Crystal; Space group; Case; Theory; Remark; Result
tetragonal BaMo4O8(PO4)2; No. 121; N-on-O substitution (N_{O}), Wyckoff position 8i (0.13, 0.13, 0.59); r²SCAN with HSE06 band edges; -; "unpaired electrons (charge +1) 0.00; unpaired electrons (charge 0) 1; unpaired electrons (charge -1) 0.00"
monoclinic C14H14Cl2N4Pb; No. 13; (0 0 1) facet, top layer Cl (out of CCl), then H, Pb, C, NH, CCl and H and, on the other side, top layer H, then C, NH, C (out of CCl), 2 H, CH, C, H, C, H, CN, C, C, CN, H, C, H, C, CH, 2 H, CCl, NH, C, H, Pb, H, C, NH, CCl and 2 H; r²SCAN+rVV10; -; "mean surface energy 0.16 J/m²; mean tensile surface stress averaged over directions 0.1 N/m"
La2Ag3AuSn4; P-4m2; -; r²SCAN; -; "width of hyperbolic range 0.00 eV; mean interband ε2 from 800 to 2500 nm 27"
hexagonal Hf3Zr3FeTe2; No. 189; -; r²SCAN; -; "quadrupole coupling size (Zr) 36.2 MHz; highest NQR line (Zr) 10.0 MHz; field gradient Vzz (Fe) -3.06 ×10²¹ V/m²; field gradient's asymmetry (Fe) 0.39; field gradient Vzz (Te) -8.91 ×10²¹ V/m²; field gradient's asymmetry (Te) 0.08"
hexagonal Ti4SiN3; No. 194; -; r²SCAN; -; bulk modulus 232 GPa
monoclinic SnGe4O9; No. 5; -; AK13; -; mean electron mass 1.56 electron masses
orthorhombic CsTmCoS3; No. 63; -; r²SCAN+rVV10; -; net moment without 4f moments 0.00 μB per formula unit
rhombohedral bismuth triiodide; -; interstitial H (H_{i}); HSE; further charges may be stable; "transition level above valence band (+1/-1) 1.94 eV; transition level below conduction band (+1/-1) 1.14 eV"
VWRhPt; Pmmm; +1.5% shear strain between [100] and [001]; DFT-LDA; -; "density of states within about 0.2 eV of the Fermi level 0.565 states/eV per atom; mean Fermi velocity 5.700 10⁵ m/s"
monoclinic PbTcF6; No. 12; -; r²SCAN; -; "electrons per atom (filled shells, Pb 6s) 1.9; band centre from the valence band top (filled shells, Pb 6s) -5.27 eV; electrons per atom (filled shells, Pb 6p) 0.5; band centre from the valence band top (filled shells, Pb 6p) -4.94 eV; electrons per atom (filled shells, Tc 4d) 4.5; band centre from the valence band top (filled shells, Tc 4d) -3.14 eV"
PbBi2S4; Pnma; -; r²SCAN+D4; -; calculated least direct gap 1.39 eV
orthorhombic LaRh5P3; No. 63; -; r²SCAN; -; "field gradient Vzz (La) 3.68 ×10²¹ V/m²; field gradient's asymmetry (La) 0.08; quadrupole coupling size (La) 18.3 MHz; highest NQR line (La) 3.92 MHz"
orthorhombic CaTi2O5; No. 63; -; r²SCAN; -; mean electron mass 1.50 electron masses
Ba5Sb2OSe; P4/mmm; -; MACE-MPA-0 (machine-learned potential); -; "elastic constant C44 15.19 GPa; Poisson's ratio (Hill average) 0.257; longitudinal speed of sound in a polycrystal 3.392 km/s; transverse speed of sound in a polycrystal 1.939 km/s; elastic Debye temperature 190.7 K"
Rb3Li2PuBr9; P-3m1; -; r²SCAN+rVV10; -; "energy above hull 25 meV/atom; cohesive energy 3.32 eV/atom; density 4.26 g/cm³; formation energy with spin-orbit coupling -1.810 eV/atom"
trigonal Hf4ZrS5Se5; No. 156; -; SevenNet-0+D3(BJ) (machine-learned potential); -; volume 23 Å³ per atom